Calculated properties

MACE-MPA-0 (machine-learned potential) predicts that BiFeO3 in Pm-3m has a unit cell volume of 61.34 Å³, a number of atoms in the cell of 5 and a volume per atom of 12.27 Å³.